Simulation summary

## CaCu5 (P6/mmm)
MACE-MPA-0 (machine-learned potential) results
cell volume V (Z = 1): 92.19 Å³

## TlTaB2O6 (Pna2_1, no. 33)
DFT (r2SCAN) results
cell volume V: 545.6 Å³
number of formula units Z: 4

## SrCa3Zr4N8 (C2/m)
HSE03+SOC results
cell volume V (32 atoms): 429.0 Å³

## KSr3UO6 (R-3c, no. 167)
DFT (r2SCAN) results
cell volume V (hexagonal axes): 1096 Å³
number of atoms in the cell: 66

## WMoP2Cl2 (P-6m2, no. 187)
PBE+D3(BJ) results
cell volume V: 100.6 Å³
number of atoms in the cell: 6

## V5FeRu6 (Cmmm, no. 65)
DFT (r2SCAN) results
cell volume V: 320.6 Å³
number of atoms in the cell: 24

## HfTaS2Se2 (Cm, no. 8)
rVV10 results
cell volume V (Z = 2): 271.3 Å³

## PdAg2Sn (Fm-3m, no. 225)
DFT (LDA) results
cell volume V: 268.2 Å³
number of atoms in the cell: 16

## K3Mg2F7 (I4/mmm, no. 139)
DFT (PBEsol) results
cell volume V (24 atoms): 332.5 Å³

## Rb3BiO4 (P2/c)
DFT (r2SCAN) results
cell volume V: 311.5 Å³
number of formula units Z: 2
volume per atom: 19.47 Å³

## GaTeI (Pnnm, no. 58)
r2SCAN+D4 results
cell volume V: 425.8 Å³
number of formula units Z: 4

## Mg6NbV2Pb3 (C2/m)
MACE-MPA-0 (machine-learned potential) results
cell volume V (24 atoms): 507.7 Å³